Computed values

Boltzmann equation in r2SCAN+rVV10 predicts that Cd1 S1 Se1 (space group P2₁3) (temperature: 300) has an average lattice thermal conductivity at room temperature from the Boltzmann transport equation with r2SCAN of 2.12 W m⁻¹ K⁻¹, a minimum principal component of κ_ph(300 K) from the BTE at the r²SCAN level of 2.12 W m⁻¹ K⁻¹, a max-to-min anisotropy ratio of the phonon thermal conductivity at room temperature from r²SCAN BTE calculations of 1.00, a mean relative phonon linewidth at room temperature (BTE, r2SCAN) of 2.66 % and a wave-like tunneling fraction of the lattice thermal conductivity at room temperature from the Boltzmann transport equation with r2SCAN of 8.24 %.

Boltzmann equation in r2SCAN predicts that Ga2 Ge1 N4 Zn1 (space group I4̄2m) (temperature: 300, grain: 20) has an average lattice thermal conductivity at room temperature from the Boltzmann transport equation with r2SCAN of 88.60 W m⁻¹ K⁻¹, a minimum principal component of κ_ph(300 K) from the BTE at the r²SCAN level of 86.93 W m⁻¹ K⁻¹, a max-to-min anisotropy ratio of the phonon thermal conductivity at room temperature from r²SCAN BTE calculations of 1.06, a mean relative phonon linewidth at room temperature (BTE, r2SCAN) of 0.39 %, a wave-like tunneling fraction of the lattice thermal conductivity at room temperature from the Boltzmann transport equation with r2SCAN of 0.20 % and a direction-averaged κ_L (r2SCAN, 300 K, 20 nm grains) of 11.1 W m⁻¹ K⁻¹.